Q: What does r2SCAN+rVV10 with HSE06 band edges give for a Br-for-Se substitution in δ-GaSe (Wyckoff position 2a (0, 0, 0.36))?
A: The zero phonon line (hole capture at charge 0) is 1.19 eV, the relaxation energy (hole capture at charge 0) is 0.70 eV, the mean phonon energy (hole capture at charge 0) is 15 meV, the lower bound on the Huang Rhys factor (hole capture at charge 0) is 47.1, the classical barrier to nonradiative capture (hole capture at charge 0) is 0.09 eV and the emission peak if radiative (hole capture at charge 0) is 0.49 eV.

Task: estimate the r2SCAN with HSE06 band edges result for a ScGe contact to SiGe(001).
Answer: electron barrier 0.515 eV and hole barrier 0.519 eV

Task: estimate the hybrid DFT (HSE06) result for BaB6O4N4 (C2/c).
Answer: calculated band gap 5.99 eV

Task: estimate the HSE06 with spin–orbit coupling result for holes in La3PtGa5O14 (P321) (remark: The holes are so heavy that they may hop rather than move in bands, which the calculation assumes).
Answer: Seebeck coefficient at 900 K (doping 1e+18 per cm³) 764 μV/K, Seebeck coefficient at 900 K (doping 1e+19 per cm³) 565 μV/K, Seebeck coefficient at 900 K (doping 1e+20 per cm³) 366 μV/K and Seebeck coefficient at 900 K (doping 1e+21 per cm³) 159 μV/K

Q: What does PET-OMat-S (machine-learned potential) give for Co3PdNi8 (C2/m)?
A: The volume is 11.2 Å³/atom.

Q: What does DFT (r2SCAN) give for the (001) surface of ZrNbCo2 (P21/m) (ending in Zr over Co)?
A: The moment within spheres of topmost atoms (Co) is 1.05 μB.

Q: What does DFT (r2SCAN) give for Nb2BaXe5F22 (Fmmm)?
A: The electron mass (along c) is 1.4 m_e, the electron mass (along b) is 1.4 m_e and the electron mass (along a) is 2.5 m_e.

Q: What does DFT (PBEsol) give for AuY3O6 (Cmmm)?
A: The net magnetic moment is 0.00 μB/atom.

Q: What does r2SCAN+rVV10 give for melt-quenched amorphous 68.4SiO2·31.6B2O3 (remark: a learned potential made the glass; the cells have voids)?
A: The electronic dielectric constant is 2.11 and the static dielectric constant is 3.48.

Q: What does r2SCAN+rVV10 give for a (201)-oriented surface of Bi6Al2Ca5 (Pbam)?
A: The work function is 4.04 eV.

Q: What does PET-MAD-S 1.6 (machine-learned potential) give for In5N2P2As (R3m) (ε_biax = +2.4% in the (0001) plane, all other strains zero)?
A: The lowest optical phonon at the zone centre (negative if imaginary) is 36.24 cm⁻¹.

Task: estimate the DFT (r2SCAN) result for Ta2Ca4O9 (P-3c1).
Answer: mean electron effective mass 5.40 m_e

Q: What does hybrid DFT (HSE06) give for magnetite (Fe3O4)?
A: The formation energy is -1.73 eV/atom.
In experiments on it, the formation enthalpy is -1118.4 kJ/mol (magnetite, 298.15 K).

Task: estimate the DFT (r2SCAN) result for AlRh3Y2 (R-3m).
Answer: mean Bader charge (Y) 1.59 e, mean Bader charge (Rh) -1.60 e and mean Bader charge (Al) 1.63 e

Task: estimate the DFT (r2SCAN) result for Cm2Ta2O7Cl2 (C2/m).
Answer: net moment 0.00 μB per formula unit

Q: What does DFT (r2SCAN) give for NpAgNa2Se4 (P2/m)?
A: The band centre from the Fermi level (filled shells, Se 4p) is -2.22 eV.

Q: What does DD-RSH-CAM give for PbCa3S4 (P4/mmm) (P = 8 GPa)?
A: The calculated band gap is 1.43 eV.

Q: What does r2SCAN+rVV10 give for MgTl3Li3Br8 (R-3m)?
A: The mean Bader charge (Li) is 0.91 e, the mean Bader charge (Tl) is 0.67 e, the mean Bader charge (Mg) is 1.72 e and the mean Bader charge (Br) is -0.81 e.

Task: estimate the r2SCAN+rVV10 result for CdBaGeS4 (Ama2).
Answer: bulk modulus 38 GPa

Task: estimate the DFT (r2SCAN) result for Cu3PtPd (C2/m).
Answer: resistivity times mean free path along worst axis 11.9 ×10⁻¹⁶ Ω m²

Q: What does r2SCAN+rVV10 shifted to the HSE06 gap give for AlNaK2Sb2 (Ibam)?
A: The refractive index at 589 nm (along a) is 3.32, the refractive index at 589 nm (along b) is 3.17 and the refractive index at 589 nm (along c) is 3.45.

Task: estimate the r2SCAN+rVV10 result for Sn2Se3S (Pm) (T = 600 K).
Answer: cubic forces at classical thermal displacements percent of harmonic 23, four phonon percent of heat carrying phonons scattering 9 and tunnelling percent of conductivity 5

Q: What does r2SCAN+D3(BJ) give for TiAg2BeO4 (I-42m)?
A: The volume is 11.9 Å³/atom.

Task: estimate the r2SCAN with spin–orbit coupling result for CdBaAsF (P4/nmm).
Answer: undoped Seebeck coefficient (a, 600 K) -442 μV/K, undoped Seebeck coefficient (a, 900 K) -286 μV/K, undoped Seebeck coefficient (c, 600 K) -1098 μV/K and undoped Seebeck coefficient (c, 900 K) -758 μV/K